According to PBEsol, UCoGe (space group P63/mmc) has a volume of the conventional unit cell of 94.23 Å³, a number of atoms in the cell of 6 and a volume per atom of 15.71 Å³.
At the WC level, antifluorite K2Se shows a volume of the conventional unit cell of 441.8 Å³, a number of atoms in the cell of 12 and a volume per atom of 36.82 Å³.
According to r2SCAN, fluorite-type HgF2 has a volume of the conventional unit cell (12 atoms) of 170.8 Å³.
At the PET-OMat-S (machine-learned potential) level, ScHfNi (space group Pnma) shows a volume of the conventional unit cell (12 atoms) of 224.0 Å³ and a volume per atom of 18.66 Å³.
According to SevenNet-0 (machine-learned potential), LaAgS2O8 (space group P-3m1) has a volume of the conventional unit cell (Z = 1) of 186.2 Å³ and a volume per atom of 15.51 Å³.
According to r2SCAN+rVV10, Ta4SnAs5 (space group R-3m) has a volume of the conventional unit cell (hexagonal axes) of 560.7 Å³ and a number of formula units Z of 3.
At the r2SCAN+rVV10 level, Al5BiP4 (space group Pmm2) shows a volume of the conventional unit cell (Z = 8) of 1726 Å³.
At the r2SCAN+D3(BJ) level, LaHgGa (space group P63/mmc) shows a volume of the conventional unit cell (Z = 2) of 150.3 Å³ and a volume per atom of 25.04 Å³.
At the r2SCAN level, NiAu5 (space group Amm2) shows a volume of the conventional unit cell (Z = 2) of 199.1 Å³ and a volume per atom of 16.59 Å³.
According to r2SCAN, HfTiN (space group Cmmm) has a volume of the conventional unit cell of 165.7 Å³ and a number of atoms in the cell of 12.
At the PBE level, FeGaGe (space group Fddd) shows a volume of the conventional unit cell of 697.0 Å³ and a number of formula units Z of 16.
According to r2SCAN, PdAu14As (space group Amm2) has a volume of the conventional unit cell of 558.4 Å³ and a number of atoms in the cell of 32.
According to r2SCAN+rVV10, Ta2BO2 (space group P-3m1) has a volume of the conventional unit cell of 59.60 Å³ and a number of formula units Z of 1.
According to vdW-DF, ScBN2 (space group P3m1) has a volume of the conventional unit cell of 42.47 Å³ and a number of formula units Z of 1.
According to r2SCAN+U, Sr2FeWO6 (space group P1) has a volume of the conventional unit cell of 253.4 Å³ and a number of atoms in the cell of 20.
According to N12, Rb2AgAuTe2 (space group P-6m2) has a volume of the conventional unit cell (Z = 1) of 205.2 Å³ and a volume per atom of 34.19 Å³.
According to HSE06, NaLa2TlTe4 (space group P2/m) has a volume of the conventional unit cell of 294.7 Å³ and a number of atoms in the cell of 8.
At the OFR2 level, HfAu3 (space group Pmmn) shows a volume of the conventional unit cell of 141.0 Å³ and a number of atoms in the cell of 8.
According to SevenNet-l3i5+D3(BJ) (machine-learned potential), Sr2HfTiO6 (space group P4/mmm) has a volume of the conventional unit cell (10 atoms) of 130.1 Å³.
According to r2SCAN, CsCl-type ZrCu has a volume of the conventional unit cell of 34.72 Å³ and a number of formula units Z of 1.
According to rigid-ion Morse (force field), rutile SnO2 has a volume of the conventional unit cell (6 atoms) of 71.80 Å³.
According to r2SCAN, BaAgBi (space group P63/mmc) has a volume of the conventional unit cell (Z = 2) of 201.8 Å³ and a volume per atom of 33.64 Å³.
According to PET-MAD-S 1.6 (machine-learned potential), C54 TiSi2 (space group Fddd) has a volume of the conventional unit cell of 332.5 Å³, a number of formula units Z of 8 and a volume per atom of 13.85 Å³.
At the PBEsol level, DyAgCu4 (space group F-43m) shows a volume of the conventional unit cell (24 atoms) of 347.4 Å³.